According to optB88-vdW, NbCo2Pt (space group Fm-3m) (remark: another spin order may be lower) has a total magnetization per formula unit of 0.56 μB.

According to DFT (r2SCAN), Cs3Ge8Si15 (space group Pm-3n) has a total magnetization per formula unit of 0.00 μB.

According to DFT (r2SCAN), Tl2Rh2US6 (space group C2/m) has a total magnetization per formula unit of 0.00 μB.

According to hybrid DFT (HSE06), GdYO2F2 (space group C2/m) (remark: another spin order may be lower) has a total magnetization per formula unit of 7.00 μB.